With Boltzmann equation in r2SCAN+rVV10, we obtain for CsAgCdSe2 [P21/c] (temperature: 300) a κl,avg (300 K, phonon BTE, r2SCAN) of 0.57 W/m·K, a smallest eigenvalue of the κL tensor at 300 K (r2SCAN-BTE) of 0.53 W/m·K, a ratio of maximum to minimum directional lattice thermal conductivity at 300 K from the Boltzmann transport equation with the r2SCAN functional of 1.17, a mean phonon Γ/ω (r2SCAN+vdW, 300 K) of 5.9 % and a coherence fraction κC/(κP + κC) at 300 K in vdW-corrected r2SCAN of 29 %.
With DFT-r2SCAN, we obtain for LiLuSn [F-43m] (no spin) a shear modulus of 39 GPa and a Young modulus of 94 GPa.